Computed values

Task: estimate the r²SCAN+rVV10 result for hexagonal Ge<sub>3</sub>Ti<sub>5</sub> [No. 193].
Answer: unit cell volume (Z = 2) 254.2 Å³

Task: estimate the r²SCAN result for orthorhombic SiSrZr [No. 63].
Answer: unit cell volume (Z = 4) 343.3 Å³

Q: What does BLYP give for AlB2-type magnesium diboride [No. 191]?
A: The unit cell volume (3 atoms) is 29.28 Å³.

Task: estimate the GGA-PBE result for NiAs-type molybdenum mononitride [No. 194].
Answer: unit cell volume 40.52 Å³ and number of atoms in the cell 4

Q: What does r²SCAN give for hexagonal MnN<sub>3</sub>Na<sub>6</sub> [No. 193]?
A: The unit cell volume is 421.2 Å³, the number of atoms in the cell is 20 and the volume per atom is 21.06 Å³.

Task: estimate the HSEsol result for rhombohedral CrO<sub>6</sub>Sc<sub>3</sub> [No. 148].
Answer: unit cell volume (hexagonal axes, 60 atoms) 662.4 Å³ and volume per atom 11.04 Å³

Task: estimate the r²SCAN result for trigonal HgMg<sub>5</sub>S<sub>4</sub>Te<sub>2</sub> [No. 156].
Answer: unit cell volume (12 atoms) 318.7 Å³

Task: estimate the MACE-MPA-0+D3(BJ) (machine-learned potential) result for CdHg3I8 [Pmm2].
Answer: unit cell volume (12 atoms) 484.0 Å³

Q: What does MACE-MPA-0 (machine-learned potential) give for monoclinic Al<sub>2</sub>Ca<sub>6</sub>N [No. 12]?
A: The unit cell volume (Z = 2) is 500.6 Å³ and the volume per atom is 27.81 Å³.

Task: estimate the r²SCAN result for trigonal ordered Ge<sub>0.25</sub>Si<sub>0.75</sub>O<sub>2</sub> [No. 154].
Answer: unit cell volume 461.9 Å³ and number of atoms in the cell 36

Task: estimate the r²SCAN result for Zn9AlGa2 [P-1].
Answer: unit cell volume (Z = 1) 181.4 Å³

Task: estimate the MACE-MPA-0 (machine-learned potential) result for In4C3 [R-3m].
Answer: unit cell volume (hexagonal axes) 364.1 Å³, number of formula units Z 3 and volume per atom 17.34 Å³

Task: estimate the r²SCAN result for rock-salt yttrium mononitride [No. 225].
Answer: unit cell volume (8 atoms) 117.4 Å³ and volume per atom 14.67 Å³

Task: estimate the PET-MAD-S 1.6 (machine-learned potential) result for tetragonal Ag<sub>2</sub>CdGeS<sub>4</sub> [No. 121].
Answer: unit cell volume (16 atoms) 368.3 Å³ and volume per atom 23.02 Å³

Q: What does MACE-MPA-0 (machine-learned potential) give for Ti4Ga5Sn [P4/m]?
A: The unit cell volume (10 atoms) is 165.1 Å³.

Task: estimate the r²SCAN result for rhombohedral Au<sub>6</sub>Ba<sub>12</sub>Pt [No. 148].
Answer: unit cell volume (hexagonal axes, 57 atoms) 2479 Å³

Q: What does r²SCAN+rVV10 give for orthorhombic La<sub>6</sub>MnSb<sub>15</sub> [No. 44]?
A: The unit cell volume (Z = 2) is 1322 Å³.

Q: What does r²SCAN give for trigonal AlIn<sub>3</sub>N<sub>6</sub>Sc<sub>2</sub> [No. 156]?
A: The unit cell volume (12 atoms) is 137.8 Å³.

Task: estimate the r²SCAN result for LaY2Al [Immm].
Answer: unit cell volume (Z = 2) 242.1 Å³

Task: estimate the r²SCAN+rVV10 result for trigonal COSeTh<sub>2</sub> [No. 156].
Answer: unit cell volume (Z = 1) 102.7 Å³

Task: estimate the r²SCAN result for HfZrMo3Cr [R3m].
Answer: unit cell volume (hexagonal axes, 18 atoms) 310.8 Å³

Q: What does GGA-PBEsol give for trigonal MoN<sub>2</sub>Ta [No. 164]?
A: The unit cell volume (4 atoms) is 40.85 Å³.

Q: What does r²SCAN give for BiTaO4 [Cmmm]?
A: The unit cell volume (12 atoms) is 170.4 Å³ and the volume per atom is 14.20 Å³.

Task: estimate the PET-OMAD-S (machine-learned potential) result for tetragonal La<sub>2</sub>O<sub>5</sub>Pd<sub>2</sub> [No. 84].
Answer: unit cell volume (18 atoms) 253.5 Å³ and volume per atom 14.08 Å³